Calculated properties

crystal & space group & method & result \\
\hline
CsMgAsO4 & R-3 & r2SCAN & stiffness coefficient c$_{15}$ 1.9 GPa \\
AgCrO3F & C2/m & r2SCAN & stiffness coefficient c$_{44}$ 5.8 GPa; stiffness coefficient c$_{55}$ 8.4 GPa; stiffness coefficient c$_{66}$ 3.8 GPa; stiffness coefficient c$_{15}$ 7.9 GPa; stiffness coefficient c$_{25}$ 0.8 GPa; stiffness coefficient c$_{35}$ 6.4 GPa \\
trigonal Hf$_{10}$Ga$_6$C & P$\bar{3}$1m, trigonal & r2SCAN & stiffness coefficient c$_{11}$ 266 GPa; stiffness coefficient c$_{12}$ 91.4 GPa; stiffness coefficient c$_{13}$ 72.7 GPa; stiffness coefficient c$_{33}$ 213 GPa; stiffness coefficient c$_{44}$ 82.1 GPa; stiffness coefficient c$_{15}$ 13.8 GPa \\
V2O3F3 & P1 & r2SCAN+U & stiffness coefficient c$_{44}$ 58.2 GPa; stiffness coefficient c$_{55}$ 55.8 GPa; stiffness coefficient c$_{66}$ 56.9 GPa; stiffness coefficient c$_{14}$ -21.6 GPa; stiffness coefficient c$_{15}$ -3.2 GPa; stiffness coefficient c$_{16}$ -0.2 GPa \\
mullite-type Bi$_2$Fe$_2$Ga$_2$O$_9$ & - & r2SCAN+U & stiffness coefficient c$_{11}$ 129 GPa; stiffness coefficient c$_{12}$ 71.5 GPa; stiffness coefficient c$_{13}$ 56.4 GPa; stiffness coefficient c$_{22}$ 153 GPa; stiffness coefficient c$_{23}$ 63.6 GPa; stiffness coefficient c$_{33}$ 199 GPa \\
tetragonal ordered ZrCuSiAs$_{0.5}$P$_{0.5}$ & P4mm, tetragonal & r2SCAN & stiffness coefficient c$_{11}$ 275 GPa; stiffness coefficient c$_{12}$ 78.2 GPa; stiffness coefficient c$_{13}$ 87.4 GPa; stiffness coefficient c$_{33}$ 204 GPa; stiffness coefficient c$_{44}$ 88.3 GPa; stiffness coefficient c$_{66}$ 109 GPa \\
monoclinic SnSbTeSe$_2$ & P2$_1$/m, monoclinic & r2SCAN+rVV10 & stiffness coefficient c$_{11}$ 30.9 GPa; stiffness coefficient c$_{12}$ 10.4 GPa; stiffness coefficient c$_{13}$ 14.4 GPa; stiffness coefficient c$_{22}$ 71.0 GPa; stiffness coefficient c$_{23}$ 18.1 GPa; stiffness coefficient c$_{33}$ 51.1 GPa \\
monoclinic Ca$_6$Rh$_2$N & P2$_1$/c, monoclinic & r2SCAN & stiffness coefficient c$_{44}$ 26.6 GPa; stiffness coefficient c$_{55}$ 20.1 GPa; stiffness coefficient c$_{66}$ 22.3 GPa; stiffness coefficient c$_{15}$ -1.0 GPa; stiffness coefficient c$_{25}$ 0.5 GPa; stiffness coefficient c$_{35}$ -0.1 GPa \\
monoclinic Sc$_6$As$_5$P & C2/m, monoclinic & r2SCAN & stiffness coefficient c$_{11}$ 172 GPa; stiffness coefficient c$_{12}$ 48.2 GPa; stiffness coefficient c$_{13}$ 59.8 GPa; stiffness coefficient c$_{22}$ 172 GPa; stiffness coefficient c$_{23}$ 60.1 GPa; stiffness coefficient c$_{33}$ 160 GPa \\
rhombohedral MnSc$_2$SnO$_6$ & R3, rhombohedral & r2SCAN+U and HSE06 & stiffness coefficient c$_{15}$ 1.1 GPa \\
triclinic MnHfV$_2$O$_6$ & P1, triclinic & r2SCAN+U & stiffness coefficient c$_{11}$ 310 GPa; stiffness coefficient c$_{12}$ 165 GPa; stiffness coefficient c$_{13}$ 129 GPa; stiffness coefficient c$_{22}$ 308 GPa; stiffness coefficient c$_{23}$ 130 GPa; stiffness coefficient c$_{33}$ 255 GPa \\
rhombohedral Mg$_6$Zn$_7$ & R$\bar{3}$m, rhombohedral & r2SCAN & stiffness coefficient c$_{11}$ 121 GPa; stiffness coefficient c$_{12}$ 44.4 GPa; stiffness coefficient c$_{13}$ 38.1 GPa; stiffness coefficient c$_{33}$ 92.2 GPa; stiffness coefficient c$_{44}$ 27.2 GPa; stiffness coefficient c$_{14}$ 2.9 GPa \\
orthorhombic Y$_3$MgRhPt$_2$Zn$_2$ & Amm2, orthorhombic & r2SCAN & stiffness coefficient c$_{11}$ 133 GPa; stiffness coefficient c$_{12}$ 87.3 GPa; stiffness coefficient c$_{13}$ 89.0 GPa; stiffness coefficient c$_{22}$ 142 GPa; stiffness coefficient c$_{23}$ 71.8 GPa; stiffness coefficient c$_{33}$ 142 GPa \\
Ba2Pr2Co4O11 & P2/m & r2SCAN+U & stiffness coefficient c$_{46}$ -0.6 GPa \\
tetragonal ordered Cs$_2$Se$_{0.5}$S$_{0.5}$ & P4/mmm, tetragonal & r2SCAN+rVV10 & stiffness coefficient c$_{11}$ 22.5 GPa; stiffness coefficient c$_{12}$ 13.1 GPa; stiffness coefficient c$_{13}$ 10.8 GPa; stiffness coefficient c$_{33}$ 25.7 GPa; stiffness coefficient c$_{44}$ 4.6 GPa; stiffness coefficient c$_{66}$ 7.2 GPa \\
AuTe2S & P-1 & r2SCAN+rVV10 & stiffness coefficient c$_{24}$ 4.9 GPa; stiffness coefficient c$_{25}$ 10.6 GPa; stiffness coefficient c$_{26}$ -7.6 GPa; stiffness coefficient c$_{34}$ -3.0 GPa; stiffness coefficient c$_{35}$ 1.8 GPa; stiffness coefficient c$_{36}$ -0.6 GPa \\
tetragonal Ca$_4$MgF$_{10}$ & I4/m, tetragonal & r2SCAN & stiffness coefficient c$_{11}$ 172 GPa; stiffness coefficient c$_{12}$ 61.1 GPa; stiffness coefficient c$_{13}$ 47.8 GPa; stiffness coefficient c$_{33}$ 187 GPa; stiffness coefficient c$_{44}$ 8.8 GPa; stiffness coefficient c$_{66}$ 40.3 GPa \\
orthorhombic Mg$_3$Zr$_2$In$_3$ & Pmmm, orthorhombic & r2SCAN & stiffness coefficient c$_{44}$ 58.5 GPa; stiffness coefficient c$_{55}$ 60.1 GPa; stiffness coefficient c$_{66}$ 62.8 GPa \\
cubic YbFe$_4$Sb$_{12}$ & Im$\bar{3}$, cubic & r2SCAN & stiffness coefficient c$_{11}$ 174 GPa; stiffness coefficient c$_{12}$ 24.2 GPa; stiffness coefficient c$_{44}$ 44.0 GPa \\
cubic Y$_4$AgAl$_{12}$ & Im$\bar{3}$m, cubic & r2SCAN & stiffness coefficient c$_{11}$ 153 GPa; stiffness coefficient c$_{12}$ 46.5 GPa; stiffness coefficient c$_{44}$ 59.2 GPa \\
monoclinic Ti$_2$CoAs & P2$_1$/m, monoclinic & r2SCAN & stiffness coefficient c$_{11}$ 287 GPa; stiffness coefficient c$_{12}$ 103 GPa; stiffness coefficient c$_{13}$ 86.4 GPa; stiffness coefficient c$_{22}$ 234 GPa; stiffness coefficient c$_{23}$ 117 GPa; stiffness coefficient c$_{33}$ 205 GPa \\
cubic Zr$_3$Ni$_3$Bi$_4$ & I$\bar{4}$3d, cubic & r2SCAN & stiffness coefficient c$_{11}$ 199 GPa; stiffness coefficient c$_{12}$ 71.0 GPa; stiffness coefficient c$_{44}$ 51.2 GPa \\
monoclinic La$_3$Ag$_2$Si$_4$ & C2/m, monoclinic & r2SCAN & stiffness coefficient c$_{46}$ -5.8 GPa \\
orthorhombic CaYPt$_2$ & Pmn2$_1$, orthorhombic & r2SCAN & stiffness coefficient c$_{11}$ 127 GPa; stiffness coefficient c$_{12}$ 70.3 GPa; stiffness coefficient c$_{13}$ 82.1 GPa; stiffness coefficient c$_{22}$ 106 GPa; stiffness coefficient c$_{23}$ 53.9 GPa; stiffness coefficient c$_{33}$ 138 GPa \\